Computed values

| Formula | Space group | Theory | Result |
|---|---|---|---|
| Cu3PS4 | Pmn21 | r2SCAN+D3 | volume of the unit cell 269.1 Å³; number of atoms in the cell 16 |
| La4SbTe2S | P2/m | GGA-PBEsol | volume of the unit cell 246.7 Å³; number of atoms in the cell 8 |
| Y2Mn12GaGe11 | P6mm | r²SCAN | volume of the unit cell (26 atoms) 381.7 Å³ |
| CsIrS2 | R-3m | PET-MAD-S 1.6 (machine-learned potential) | volume of the unit cell (hexagonal axes, Z = 3) 269.6 Å³ |
| AcBiSe | I4/mmm | r²SCAN | volume of the unit cell 385.6 Å³; number of atoms in the cell 12 |
| BaTaO3 | Pm-3m | r²SCAN | volume of the unit cell 68.72 Å³; number of formula units Z 1 |
| AgBiOS | P4/nmm | r²SCAN | volume of the unit cell (8 atoms) 142.9 Å³ |
| SnGe3S2Se2 | Imm2 | optB88-vdW | volume of the unit cell (16 atoms) 387.1 Å³; volume per atom 24.19 Å³ |
| Co3IrSi8 | Pm-3m | r²SCAN | volume of the unit cell 158.2 Å³; number of atoms in the cell 12 |
| Te5Se | C2 | r2SCAN+D3(BJ) | volume of the unit cell (12 atoms) 395.4 Å³; volume per atom 32.95 Å³ |
| CdZnSeTe | P3m1 | PBE+D3(BJ) | volume of the unit cell 113.8 Å³; number of formula units Z 1 |
| LiBi(CO3)2 | R-3 | r²SCAN | volume of the unit cell (hexagonal axes, 30 atoms) 329.1 Å³ |
| Sc3In2N5 | R-3m | GGA-PBEsol | volume of the unit cell (hexagonal axes) 352.2 Å³; number of formula units Z 3; volume per atom 11.74 Å³ |
| hcp Ni | - | SevenNet-0 (machine-learned potential) | volume of the unit cell 21.59 Å³; number of atoms in the cell 2 |
| Cs4AuBr3 | Cmmm | BEEF-vdW | volume of the unit cell (Z = 2) 843.8 Å³; volume per atom 52.74 Å³ |
| Ba3Ca | P-6m2 | DFT-LDA | volume of the unit cell 194.9 Å³; number of atoms in the cell 4 |